{"compound": "Zr6CoRh5", "space_group": "Immm, #71", "method": "r²SCAN", "electronic DOS at the Fermi energy [per eV per atom]": 0.80}
{"compound": "Co2BeGe", "space_group": "Fm-3m", "method": "r²SCAN", "electronic DOS at the Fermi energy [per eV per atom]": 0.29}
{"compound": "Sc2ZrZn", "space_group": "Imm2, #44", "method": "r²SCAN", "electronic DOS at the Fermi energy [per eV per atom]": 0.97}
{"compound": "CaSi", "space_group": "Cmcm, #63", "method": "r²SCAN", "electronic DOS at the Fermi energy [per eV per atom]": 0.42}
{"compound": "CaPtZn2", "space_group": "Pnma, #62", "method": "r²SCAN", "electronic DOS at the Fermi energy [per eV per atom]": 0.44}
{"compound": "Sr3YAl8", "space_group": "R3m, #160", "method": "r²SCAN", "electronic DOS at the Fermi energy [per eV per atom]": 0.41}
{"compound": "Ta5Ru6Sb", "space_group": "Immm, #71", "method": "r²SCAN", "electronic DOS at the Fermi energy [per eV per atom]": 0.61}
{"compound": "Ta2MoCo9", "space_group": "P4/mmm", "method": "r²SCAN", "electronic DOS at the Fermi energy [per eV per atom]": 0.48}
{"compound": "Er9Fe10Ge10", "space_group": "Immm, #71", "method": "r²SCAN", "electronic DOS at the Fermi energy [per eV per atom]": 0.49}
{"compound": "Ba3Nb2O7", "space_group": "I4/mmm, #139", "method": "r²SCAN", "electronic DOS at the Fermi energy [per eV per atom]": 0.23}
{"compound": "YGa2", "space_group": "I41/amd, #141", "method": "r²SCAN", "electronic DOS at the Fermi energy [per eV per atom]": 0.43}
{"compound": "Y2NiAl3", "space_group": "P63/mmc", "method": "r²SCAN", "electronic DOS at the Fermi energy [per eV per atom]": 0.71}
{"compound": "Mg3Cu4Al2", "space_group": "C2/m, #12", "method": "r²SCAN", "electronic DOS at the Fermi energy [per eV per atom]": 0.25}
{"compound": "Mn5Co", "space_group": "Cmmm", "method": "r²SCAN", "electronic DOS at the Fermi energy [per eV per atom]": 0.66}
{"compound": "Pd8Al2Sb", "space_group": "Imm2, #44", "method": "r²SCAN", "electronic DOS at the Fermi energy [per eV per atom]": 0.41}
{"compound": "Sr2MgIn3", "space_group": "Fmmm, #69", "method": "r²SCAN", "electronic DOS at the Fermi energy [per eV per atom]": 0.32}